When cubic CsPbBr3(110) deposited on cuprite Cu2O(110) is calculated with r2SCAN+rVV10, the minimum atom–atom distance between film and substrate is 2.24 Å. When tetragonal CeCd(PO4)2 in No. 119 is calculated with r2SCAN, the hole effective mass in the ab plane is 3.0 m_0 and the hole effective mass along c is 6.9 m_0. When orthorhombic Co3Ni3Pt2 in No. 59 (2 + 2 superlattice) is calculated with PBEsol, the mean atomic volume is 12 A^3/atom. When Ta2Pd in P4/nmm is calculated with r2SCAN+D3(BJ), the formation enthalpy is -0.3 eV per atom. We ran r2SCAN on trigonal AlPbP in No. 156 and found that its formation enthalpy is -0.3 eV per atom. When BaPd2S4 in P21/m is calculated with r2SCAN with HSE06 band edges, the p-type Fermi-level pinning energy relative to the valence band maximum is -0.06 eV and the n-type doping limit below the CBM is -0.10 eV. We ran HSE06+BSE on trigonal RaMnSO6 in No. 149 (at 6 GPa) and found that its binding energy of the first direct exciton is 1.744 eV. We ran HSE06 + SOC on electrons in Na2Ca2(CO3)3 in Amm2 and found that its Seebeck coefficient S at T = 300 K and doping concentration 1e+18 cm⁻³ is -453 uV/K, its Seebeck coefficient S at T = 300 K and doping concentration 1e+19 cm⁻³ is -259 uV/K, its Seebeck coefficient S at T = 300 K and doping concentration 1e+20 cm⁻³ is -95 uV/K and its Seebeck coefficient S at T = 300 K and doping concentration 1e+21 cm⁻³ is -21 uV/K. We ran r2SCAN on triclinic CuGe2O5 in No. 2 and found that its formation enthalpy is -1.5 eV per atom. When a cubic KCl(100)/orthorhombic Si2CN4(100) heterostructure is calculated with r2SCAN+rVV10 with HSE06 band edges, the valence-band edge of the film above that of the substrate is -1.41 eV and the conduction-band edge of the film above that of the substrate is -0.580 eV. When trigonal Rh2Al3 in No. 164 is calculated with r2SCAN, the DOS near EF (about ±0.2 eV) is 0.545 states/eV per atom, the GH is 59.49 GPa, the Young's modulus (Voigt–Reuss–Hill average) is 159.0 GPa, the C11 is 247.3 GPa, the C12 is 116.9 GPa and the C13 is 109.9 GPa. When C26H20N2O8 in P-1 is calculated with r2SCAN+rVV10, the shortest H–O bond length is 1.02 Å, the shortest C–H bond length is 1.08 Å, the shortest C–O bond length is 1.23 Å, the shortest C–N bond length is 1.33 Å and the NN C–C separation is 1.38 Å. When monoclinic Cs4CdZnSn2 in No. 12 is calculated with optB86b-vdW (remark: doubtful: it includes the strain energy of another functional's geometry), the formation enthalpy is -0.3 eV per atom. When trigonal LaYCu2Si2 in No. 164 is calculated with r2SCAN (remark: metallic, and in good metals electrons carry most of the heat), the carrier thermal conductivity LσT at 300 K calculated with PBEsol is 20 W/(m K), the bulk-to-shear modulus ratio is 1.66, the longitudinal wave speed cL is 5.44 km s⁻¹, the transverse elastic wave velocity vt is 3.15 km s⁻¹, the average elastic wave velocity vm is 3.49 km s⁻¹, the Debye temperature TD is 383 K and the theoretical minimum κL is 0.89 W/(m K). We ran r2SCAN on tetragonal La2Rh5InSi2 in No. 127 and found that its average La Bader charge is 1.48 e, its average Rh Bader charge is -0.86 e, its average In Bader charge is 0.29 e and its average Si Bader charge is 0.53 e. We ran r2SCAN on tetragonal AgMn4O8 in No. 87 and found that its maximum atomic magnetic moment μ_max is 2.40 μ_B, its magnetization is 0.00 T, its spin polarization ratio at the Fermi energy (absolute value) is 0.00 % and its ferromagnetic stabilization energy relative to the lowest competing magnetic order is -15 meV per magnetic atom. When orthorhombic SrIrIn in No. 62 is calculated with HSE06 (remark: doubtful: it includes the strain energy of another functional's geometry), the formation enthalpy is -0.4 eV per atom. When Au2Zn2Sb in I4/mmm is calculated with r2SCAN, the plasma energy is 6.79 eV, the Fermi-surface rms average of vF is 9.72 ×10⁵ m/s, the electrical resistivity times electron MFP is 10.9 ×10⁻¹⁶ Ω m², the minimum plasma energy ħω_p is 4.73 eV, the ħω_p (max) is 7.61 eV and the ρ × λ (best axis) is 8.95 ×10⁻¹⁶ Ω m². When LaTeCl in Pnma is calculated with r2SCAN+rVV10, the conduction-band density-of-states effective mass is 0.54 m_0, the effective conduction band density of states (300 K) is 9.9e+18 cm^-3, the energy distance from the lowest conduction band to the next is 0.70 eV, the hole effective mass mh* is 0.93 m_0, the hole density-of-states effective mass is 1.1 m_0 and the VB effective density of states at 300 K is 2.9e+19 cm^-3. We ran r2SCAN on a substitutional vanadium impurity at the Mo site (4-fold site) in rhombohedral MoRuCoSi3 in No. 160 (1 in 6) and found that its length of lattice vector a is 3.870 Å, its c lattice constant is 39.90 Å, its average distance from the dopant site to its 4 nearest neighbors is 2.366 Å and its change in average atomic volume is -0.697 %. When monoclinic Na2Mn2(C2O4)3·2H2O in No. 14 is calculated with r2SCAN+U+rVV10, the electric field gradient Vzz at Na is -0.98 ×10²¹ V/m², the sodium electric field gradient (EFG) asymmetry parameter is 0.23, the magnitude of the Na quadrupole coupling constant is 2.47 MHz, the highest zero-field quadrupole resonance frequency of the Na nuclei is 1.25 MHz, the electric field gradient Vzz at Mn is 3.24 ×10²¹ V/m² and the manganese electric field gradient (EFG) asymmetry parameter is 0.40. We ran r2SCAN on trigonal Na2BaPtH8 in No. 164 and found that its electron effective mass m* is 0.50 m_0. When tetragonal ScMnCoB2 in No. 119 is calculated with r2SCAN, the real part of the dielectric function at 633 nm is 0.61 and the Im(ε) at 633 nm is 24. When tetragonal CaLa2Al in No. 123 is calculated with r2SCAN, the DOS(EF) is 0.94 per eV per atom.